[hybrid DFT (HSE06)] (110) W2IrPt surface (P4/mmm), 7.7 Å film: vacuum work function = 4.71 eV
[DFT (PBEsol)] RhPt2Zn, (100)-cut slab, about 8 Å thick ({110} on the underlying tetragonal axes), with Pd for the outermost Pt: vacuum work function = 4.88 eV
[DFT (r2SCAN)] (101) Y3Co2Ge7 surface (Cmmm), no spin: vacuum work function = 4.04 eV
[DFT (r2SCAN)] B2 ScMg (Pm-3m), (100) surface, ending in Sc over Mg: vacuum work function = 3.12 eV
[DFT (r2SCAN)] (100) Nb2Sn surface (P42/mnm): vacuum work function = 4.27 eV
[r²SCAN+rVV10] Rb2N2Cl (C2/m), (10-1) surface: vacuum work function = 1.80 eV
[DFT (r2SCAN)] (010) IrIn2 surface (Fddd), In-terminated, with Ir2In2 beneath: vacuum work function = 4.36 eV
[HLE17] (10-10) GaAl5 surface (P-3m1), 9.9 Å film: vacuum work function = 4.83 eV
[DFT (r2SCAN)] ThWB4 (Cmmm), (010) surface: vacuum work function = 3.06 eV
[DFT (r2SCAN)] Sc3Pt2Au (P4/mmm), (001) surface, ending in half a plane of Au over Sc: vacuum work function = 4.30 eV
[DFT (r2SCAN)] Sc2Co3Al (P63/mmc), (11-22) surface: vacuum work function = 3.81 eV
[DFT (r2SCAN)] Ru2Si (Pnma), (100) surface, ending in Ru over Ru and Si: vacuum work function = 4.43 eV
[DFT (PBEsol)] (10-10) In2Sn7 surface (P-31m), 9.8 Å film: vacuum work function = 3.94 eV
[DFT (r2SCAN)] (111) A15 Mo3Al surface, terminated by a half-occupied layer of Al, with 3 Mo beneath: vacuum work function = 4.10 eV
[r²SCAN+rVV10] Mg2Si (magnesium silicide) (P-62m), (10-10) surface plane, 12.2 Å film: vacuum work function = 3.65 eV
[r²SCAN+rVV10] (010) Ge2Se surface (Cmcm): vacuum work function = 4.74 eV
[vdW-DF-cx] NiCuF6 (R-3), (11-20) surface, 9.7 Å film: vacuum work function = 8.84 eV
[DFT (LDA)] CaMg5Cu2 (Immm), (010) surface, 12.3 Å film: vacuum work function = 3.51 eV
[DFT (r2SCAN)] NbPd6Au (P4/mmm), (113) surface: vacuum work function = 4.89 eV
[MS-PBEl] (10-10) Au3Ag3Al2 surface (P-62m), 12.5 Å film: vacuum work function = 4.55 eV
[r²SCAN+rVV10] (51-1) Ge2AsTe4 surface (C2/m): vacuum work function = 4.94 eV
[r²SCAN+rVV10] (101) Sr2As surface (I4/mmm), terminated by a half-occupied layer of Sr, with Sr and As beneath: vacuum work function = 2.69 eV
[DFT (r2SCAN)] (10-10) MnPdSi surface (P-62m), Mn-terminated, with Si beneath: vacuum work function = 4.44 eV
[r²SCAN+rVV10] (211) Pa3Sb4 surface (I-43d), terminated by a half-occupied layer of Sb, with Sb and Pa beneath: vacuum work function = 4.32 eV
[r²SCAN+D3(BJ)-ATM] (001) Ti2Nb3N5 surface (C2/m), 9.7 Å film: vacuum work function = 3.15 eV
[DFT (PBEsol)] (110) Pd2Au3Sn2 surface (C2/m), 9.8 Å film: vacuum work function = 4.57 eV
[DFT (r2SCAN)] (310) Zr5Te4 surface (I4/m), terminated by Te (out of ZrTe), with Zr, Te, Zr (out of ZrTe) and Zr beneath: vacuum work function = 3.49 eV
[DFT (r2SCAN)] (111) ordered Mg0.8Cd0.2Ag surface (P4/mmm): vacuum work function = 4.07 eV
[r²SCAN+rVV10] (10-11) La3ZnN surface (R-3c), La-terminated, with LaZn beneath: vacuum work function = 3.14 eV
[DFT (r2SCAN)] Sr2MgZn4Sn3 (P-4m2), (100) surface, ending in SrZn2Sn2 over SrMgZn2Sn: vacuum work function = 3.80 eV
[DFT (PBEsol)] (100) ordered ZrIn0.5Al0.5 surface (I-4m2), 8.3 Å film: vacuum work function = 3.80 eV
[DFT (r2SCAN)] (11-21) ScRuGe surface (P-62m), RuGe-terminated, with Sc beneath: vacuum work function = 4.22 eV